r2SCAN+rVV10 with HSE06 band edges run on R-3m PdCoO2(0001) on Fm-3m CaF2(111) (remark: this method failed a lab check: a barrier's change between two metals on one substrate) finished: φ_Bn = 3.12 eV, φ_Bp = 6.37 eV
r2SCAN+rVV10 with HSE06 band edges run on P63/mmc Cr2AlC(0001) on F-43m Li2AgSb(110) (remark: this method failed a lab check: a barrier's change between two metals on one substrate) finished: φ_Bn = 0.66 eV, φ_Bp = 0.00 eV
r2SCAN+rVV10 with HSE06 band edges run on Nb (100) on NaMgF3 (101) (remark: this method failed a lab check: a barrier's change between two metals on one substrate) finished: φ_Bn = 2.33 eV, φ_Bp = 7.28 eV
r2SCAN with HSE06 band edges run on ZnTe (110) contacted by HfB2 (remark: this method failed a lab check: a barrier's change between two contacts on one III–V crystal; this method failed a lab check: a barrier's change between two nitrides or other such compounds on Si or Ge) finished: φ_Bn = 0.66 eV, φ_Bp = 1.30 eV